DFT results

| crystal | symmetry | theory | lowest optical-branch frequency at the BZ center (negative for an imaginary mode) [cm^-1] | average linear thermal expansion coefficient at 300 K [ppm/°C] | overall Grueneisen parameter (T = 300 K) | Cp (300 K) [J/(mol K)] | standard entropy at 298.15 K [J/(mol K)] |
|---|---|---|---|---|---|---|---|
| AgPd | Pmmn, #59 | PET-OMAD-S (machine-learned potential) | 82.28 | 16.21 | 2.837 | 50.06 | 75.38 |